Computed values

r²SCAN gives orthorhombic SnIn14Mg (Amm2) a plasma frequency of 6.71 eV, an RMS Fermi velocity of 10.6 ×10⁵ m/s, a ρλ of 12.4 ×10⁻¹⁶ Ω m², a min. plasma freq. of 6.56 eV, a Drude plasma energy (maximum over directions) of 6.87 eV and a ρλ product along the best axis of 12.2 ×10⁻¹⁶ Ω m².

r²SCAN predicts that tetragonal Sn3Au4Ba2Ge (P-4m2) has a plasma frequency of 4.38 eV, an RMS Fermi velocity of 6.68 ×10⁵ m/s, a ρλ of 18.2 ×10⁻¹⁶ Ω m², a min. plasma freq. of 2.94 eV, a Drude plasma energy (maximum over directions) of 4.95 eV and a ρλ product along the best axis of 14.1 ×10⁻¹⁶ Ω m².

r²SCAN predicts that tetragonal GaIr2SrGe (P4/nmm) has a plasma frequency of 4.05 eV, an RMS Fermi velocity of 5.84 ×10⁵ m/s, a ρλ of 17.7 ×10⁻¹⁶ Ω m², a min. plasma freq. of 3.61 eV, a Drude plasma energy (maximum over directions) of 4.25 eV and a ρλ product along the best axis of 15.6 ×10⁻¹⁶ Ω m².

r²SCAN gives monoclinic Ir3Rh3V2 (Pm) a plasma frequency of 4.84 eV, an RMS Fermi velocity of 5.31 ×10⁵ m/s, a ρλ of 11.6 ×10⁻¹⁶ Ω m², a min. plasma freq. of 4.66 eV, a Drude plasma energy (maximum over directions) of 5.12 eV and a ρλ product along the best axis of 9.85 ×10⁻¹⁶ Ω m².

r²SCAN gives trigonal ScMgSe2 (P-3m1) a plasma frequency of 3.16 eV, an RMS Fermi velocity of 4.87 ×10⁵ m/s, a ρλ of 25.4 ×10⁻¹⁶ Ω m², a min. plasma freq. of 0.42 eV, a Drude plasma energy (maximum over directions) of 3.86 eV and a ρλ product along the best axis of 17.0 ×10⁻¹⁶ Ω m².

r²SCAN predicts that orthorhombic AlIr2YCa (Imm2) has a plasma frequency of 3.90 eV, an RMS Fermi velocity of 4.85 ×10⁵ m/s, a ρλ of 16.7 ×10⁻¹⁶ Ω m², a min. plasma freq. of 3.00 eV, a Drude plasma energy (maximum over directions) of 5.00 eV and a ρλ product along the best axis of 11.0 ×10⁻¹⁶ Ω m².

r²SCAN gives orthorhombic Hf3GeC (Cmcm) a plasma frequency of 4.05 eV, an RMS Fermi velocity of 4.86 ×10⁵ m/s, a ρλ of 15.2 ×10⁻¹⁶ Ω m², a min. plasma freq. of 3.22 eV, a Drude plasma energy (maximum over directions) of 5.31 eV and a ρλ product along the best axis of 8.96 ×10⁻¹⁶ Ω m².

r²SCAN gives Mg8Cu2Ag (C2/m) a plasma frequency of 6.41 eV, an RMS Fermi velocity of 10.2 ×10⁵ m/s, a ρλ of 12.9 ×10⁻¹⁶ Ω m², a min. plasma freq. of 6.17 eV, a Drude plasma energy (maximum over directions) of 6.71 eV and a ρλ product along the best axis of 11.7 ×10⁻¹⁶ Ω m².

r²SCAN gives tetragonal AlZn3Pd4La2 (P-4m2) a plasma frequency of 4.08 eV, an RMS Fermi velocity of 4.93 ×10⁵ m/s, a ρλ of 15.4 ×10⁻¹⁶ Ω m², a min. plasma freq. of 3.16 eV, a Drude plasma energy (maximum over directions) of 4.47 eV and a ρλ product along the best axis of 12.5 ×10⁻¹⁶ Ω m².

r²SCAN predicts that Mo4Mn2Al3C3 (C2/c) has a plasma frequency of 2.79 eV, an RMS Fermi velocity of 2.83 ×10⁵ m/s, a ρλ of 19.2 ×10⁻¹⁶ Ω m², a min. plasma freq. of 2.18 eV, a Drude plasma energy (maximum over directions) of 3.08 eV and a ρλ product along the best axis of 16.3 ×10⁻¹⁶ Ω m².

r²SCAN predicts that tetragonal Al4Zn3AuBa2 (P-4m2) has a plasma frequency of 4.81 eV, an RMS Fermi velocity of 6.39 ×10⁵ m/s, a ρλ of 14.3 ×10⁻¹⁶ Ω m², a min. plasma freq. of 3.69 eV, a Drude plasma energy (maximum over directions) of 5.28 eV and a ρλ product along the best axis of 11.8 ×10⁻¹⁶ Ω m².

r²SCAN predicts that hexagonal Rh3Sc2Si (P63/mmc) has a plasma frequency of 3.30 eV, an RMS Fermi velocity of 3.55 ×10⁵ m/s, a ρλ of 17.4 ×10⁻¹⁶ Ω m², a min. plasma freq. of 2.41 eV, a Drude plasma energy (maximum over directions) of 4.59 eV and a ρλ product along the best axis of 10.4 ×10⁻¹⁶ Ω m².